[DFT (r2SCAN)] Ba4Ga3Si [Pmm2]: magnetic moment = 0.00 μB per formula unit
[DFT (PBE)] Y2Ir2In [P4/mbm]: magnetic moment = 0.00 μB per formula unit
[r2SCAN0] TlBH4 (thallous borohydride) [P42/nmc]: magnetic moment = 0.00 μB per formula unit
[vdW-DF-cx] BiAsO4 [Cmcm]: magnetic moment = 0.00 μB per formula unit
[DFT (PBE)] Co3Pt2Pd2 [I4/mmm] (remark: another spin order may be lower): magnetic moment = 6.45 μB per formula unit
[DFT-LDA] CsTiI3 [P63/mmc] (remark: other calculations of this phase find no net moment): magnetic moment = 1.37 μB per formula unit
[r2SCAN+U] Li6Mg7Ni12Ta2O27 [P-3m1]: magnetic moment = 0.00 μB per formula unit
[DFT (r2SCAN)] melilite-type Be2Pr2GeO7 (remark: not the ground state): magnetic moment = 4.00 μB per formula unit
[revPBE] Mn3FeSi4 [R3]: magnetic moment = 2.84 μB per formula unit
[DFT (r2SCAN)] TmCuIn [P-62m] (remark: 4f moments left out): magnetic moment = 0.00 μB per formula unit
[hybrid DFT (HSE06)] AgZn2GaS4 [I-42m]: magnetic moment = 0.00 μB per formula unit
[r2SCAN+U] CuFe2F8·2H2O [C2/c]: magnetic moment = 0.00 μB per formula unit
[DFT (r2SCAN)] YTcO4Br [C2/m]: magnetic moment = 0.00 μB per formula unit
[DFT (r2SCAN)] Zr3Co4Ge4 [Immm] (remark: the magnetic order is undecided): magnetic moment = 0.00 μB per formula unit
[DFT (r2SCAN)] FeB-type MnB [Pnma]: magnetic moment = 2.1 μB per formula unit
[DFT (r2SCAN)] Zr2MnNi2 [Immm] (remark: other calculations of this phase find no net moment): magnetic moment = 3.16 μB per formula unit
[r2SCAN+D4] alpha-As2Te3 [C2/m]: magnetic moment = 0.00 μB per formula unit
[r2SCAN+rVV10] K3Zn6N5 [P63/mmc]: magnetic moment = 0.00 μB per formula unit
[r2SCANh] Sr2GaSbO6 [I4/m]: magnetic moment = 0.00 μB per formula unit
[DFT (r2SCAN)] RbK3Hg4Sb4Te10Se2 [P1]: magnetic moment = 0.00 μB per formula unit
[vdW-DF-cx] MnAl (manganese aluminum) [Pmma] (remark: other calculations of this phase find no net moment): magnetic moment = 2.22 μB per formula unit
[revPBE+D3] Ba2GdNbO6 [I4/m]: magnetic moment = 7.0 μB per formula unit
[DFT (r2SCAN)] Zr5Mn [C2/m]: magnetic moment = 1.61 μB per formula unit
[DFT (r2SCAN)] Cu4MnSe4 [P-43m]: magnetic moment = 0.00 μB per formula unit